Calculated properties

Formula; Symmetry; Functional; Result
N2PbZr; R-3m; HISS; cell volume V (hexagonal axes, Z = 3) 174.4 Å³
C15 HoPt2; -; RPBE; "unit cell volume 461.0 Å³; number of formula units Z 8; volume per atom 19.21 Å³"
CsSb2Tl4; Cmmm; r²SCAN+rVV10; volume of the conventional unit cell (Z = 2) 487.5 Å³
SZn; P3m1; PBE; "volume of the unit cell 322.1 Å³; number of atoms in the cell 16"
Al3Cu2IrSc3; P-62m; PBEsol; unit cell volume (9 atoms) 150.6 Å³
Cs3F4S2Sb; P1; r²SCAN+rVV10; unit cell volume (20 atoms) 530.6 Å³
Hg3S4Sn; P-43m; N12; "unit-cell volume (Z = 1) 219.7 Å³; volume per atom 27.46 Å³"
Bi6NpO12; R-3; r2SCAN; "volume of the conventional unit cell (hexagonal axes) 927.4 Å³; number of formula units Z 3"
defect chalcopyrite CdIn2Te4; -; PBEsol; "cell volume V 483.3 Å³; number of atoms in the cell 14; volume per atom 34.52 Å³"
CNb2; P-3m1; HSE06; "conventional cell volume (3 atoms) 41.70 Å³; volume per atom 13.90 Å³"
GaHfMn; I4mm; HSE06; "unit-cell volume 92.83 Å³; number of formula units Z 2"
Mo3S2Se4; Cm; r²SCAN+D3(BJ); "conventional cell volume 351.8 Å³; number of formula units Z 2"
Ba16Hf3Ti12SnO48; I4mm; HSE06; unit cell volume (Z = 2) 2106 Å³
PbMg8Hg7O16; C2/m; B3LYP; "cell volume 901.1 Å³; number of atoms in the cell 64; volume per atom 14.08 Å³"
TeTi6Zn; Pm-3; r2SCAN; "unit cell volume 134.9 Å³; number of atoms in the cell 8; volume per atom 16.86 Å³"
AlCuRh2; P2/m; r2SCAN; "unit cell volume 53.03 Å³; number of formula units Z 1"
BCLi2; P-6m2; r2SCAN; "unit cell volume (8 atoms) 80.08 Å³; volume per atom 10.01 Å³"
ordered BaMg0.5Zn1.5Pt2; P-4m2; r2SCAN; "volume of the unit cell (10 atoms) 209.8 Å³; volume per atom 20.98 Å³"
Mg2N3Nb; C2/c; PBEsol; "volume of the conventional unit cell 292.5 Å³; number of formula units Z 4"
In2Cu; Fm-3m; r2SCAN; "unit cell volume (12 atoms) 248.9 Å³; volume per atom 20.74 Å³"
InAl3P2As2; Cmm2; HSE06; "unit cell volume 366.2 Å³; number of formula units Z 2"
KInAl2Se4; I422; r²SCAN+rVV10; "unit cell volume 405.6 Å³; number of atoms in the cell 16; volume per atom 25.35 Å³"
Li3Pd2PtSi3Y3; Imm2; PBEsol; "unit cell volume 389.3 Å³; number of formula units Z 2"
C7H7AsO4; P2_1/c; r²SCAN+rVV10; "unit-cell volume 749.4 Å³; number of atoms in the cell 76"